First-principles data

We ran DFT (PBEsol) on RuCuIr2 (Fm-3m, cubic) and found that its unit-cell volume is 217.0 Å³ and its number of atoms in the cell is 16.
When CaMnCoGe2 (P4/mmm, tetragonal) is calculated with DFT (r2SCAN), the volume of the conventional unit cell is 346.8 Å³ and the number of atoms in the cell is 20.
When Ge2BiSb3Te8 (Cm) is calculated with rev-vdW-DF2, the unit cell volume (Z = 2) is 898.8 Å³ and the volume per atom is 32.10 Å³.
We ran DFT (r2SCAN) on Hf3Zr3GaSb2 (P-62m) and found that its unit cell volume is 193.7 Å³ and its number of atoms in the cell is 9.
When CsTaCl6 (C2/m, monoclinic) is calculated with DFT (r2SCAN), the unit cell volume is 533.6 Å³ and the number of atoms in the cell is 16.
We ran r2SCAN+U on GeV2O6 (P4_2/mnm, tetragonal) and found that its volume of the conventional unit cell (Z = 2) is 173.5 Å³.
When Cu2O3 (Fdd2) is calculated with PBEsol+U+D3, the unit cell volume is 378.4 Å³ and the number of formula units Z is 8.
When Ru3Rh2Pt (P3m1, trigonal) is calculated with SevenNet-l3i5 (machine-learned potential), the volume of the unit cell is 86.27 Å³ and the number of formula units Z is 1.
We ran rVV10 on 2H-WS2 and found that its volume of the unit cell is 111.6 Å³ and its number of formula units Z is 2.
We ran DFT (r2SCAN) on antiperovskite La3AlN and found that its cell volume (5 atoms) is 132.7 Å³.
We ran DFT (r2SCAN) on Pt4In4Al (R-3m, rhombohedral) and found that its conventional cell volume (hexagonal axes, Z = 3) is 495.5 Å³ and its volume per atom is 18.35 Å³.
We ran DFT (LDA) on AuZr2 (I4/mmm, tetragonal) and found that its cell volume V is 120.3 Å³ and its number of formula units Z is 2.
When Fe2Co4IrPt8Al (P4/mmm, tetragonal) is calculated with DFT (r2SCAN), the unit cell volume (Z = 1) is 221.6 Å³.
We ran MACE-MPA-0 (machine-learned potential) on Ta3W2Mo2 (P-1, triclinic) and found that its cell volume (7 atoms) is 117.8 Å³.
When BaAu2SnS4 (I222, orthorhombic) is calculated with r2SCAN+rVV10, the conventional cell volume (16 atoms) is 415.2 Å³.
When KNa3S2 (P-4m2, tetragonal) is calculated with PET-OMat-S (machine-learned potential), the unit cell volume is 159.2 Å³ and the number of formula units Z is 1.